Computed values

Q: What does r2SCAN meta-GGA give for Lu2Ni12As7 in P-6?
A: The total magnetic moment is 0.00 μB/formula unit.

Task: estimate the rev-vdW-DF2 result for CrWSi2C4 in #156 (remark: another spin order may be lower).
Answer: total magnetic moment 1.72 μB/formula unit

Task: estimate the r2SCAN+rVV10 result for Cs2CoRhS4 in Fddd.
Answer: total magnetic moment 0.00 μB/formula unit

Task: estimate the r2SCAN meta-GGA result for GaAsO4 in #14.
Answer: total magnetic moment 0.00 μB/formula unit

Q: What does r2SCAN+U+rVV10 give for VSn2F6 in #12?
A: The total magnetic moment is 0.00 μB/formula unit.

Q: What does r2SCAN meta-GGA give for Hf2PbO6 in #60?
A: The total magnetic moment is 0.00 μB/formula unit.

Task: estimate the r2SCAN+rVV10 result for Mo5O14F2 in #8.
Answer: total magnetic moment 0.00 μB/formula unit

Q: What does DFT-LDA give for CrBiCl6 in #5 (remark: other calculations of this phase find no net moment)?
A: The total magnetic moment is 3.00 μB/formula unit.

Q: What does r2SCAN meta-GGA give for Os2TiZnBa4O12 in #123?
A: The total magnetic moment is 0.00 μB/formula unit.

Q: What does r2SCAN meta-GGA give for LiB3 in #191?
A: The total magnetic moment is 0.00 μB/formula unit.

Task: estimate the r2SCAN+rVV10 result for RaBr2 in #189.
Answer: total magnetic moment 0.00 μB/formula unit

Q: What does r2SCAN meta-GGA give for IrOs4Ta2GeB2 in #127?
A: The total magnetic moment is 0.00 μB/formula unit.

Task: estimate the r2SCAN+rVV10 result for Al2ZnGeSe6 in #5.
Answer: total magnetic moment 0.00 μB/formula unit

Q: What does r2SCAN+U give for YCu3Cr4O12 in Im-3?
A: The total magnetic moment is 0.00 μB/formula unit.

Q: What does r2SCAN+rVV10 give for Ca3PCl3 in Pm-3m?
A: The total magnetic moment is 0.00 μB/formula unit.

Task: estimate the r2SCAN meta-GGA result for Sc3Si2 in #127 (remark: the magnetic order is undecided).
Answer: total magnetic moment 0.6 μB/formula unit

Task: estimate the HSE06 hybrid DFT result for Au7Ag2K3Se6 in #12.
Answer: total magnetic moment 0.00 μB/formula unit

Task: estimate the HSEsol result for CaSr3H6F2 in #216.
Answer: total magnetic moment 0.00 μB/formula unit

Task: estimate the r2SCAN meta-GGA result for CuSc2N in #129 (remark: the magnetic order is undecided).
Answer: total magnetic moment 0.23 μB/formula unit

Q: What does r2SCAN+rVV10 give for V2O5 in #11?
A: The total magnetic moment is 0.00 μB/formula unit.

Q: What does HSE06 hybrid DFT give for ZnAg2SiSe4 in #7?
A: The total magnetic moment is 0.00 μB/formula unit.

Task: estimate the r2SCAN meta-GGA result for Fe8Zr2TaHf in #156 (remark: another spin order may be lower).
Answer: total magnetic moment 14.22 μB/formula unit

Task: estimate the DFT-LDA result for FeCo2 in P-3m1.
Answer: total magnetic moment 5.50 μB/formula unit

Task: estimate the DFT (PBEsol) result for MnHgS2 in #8.
Answer: total magnetic moment 0.00 μB/formula unit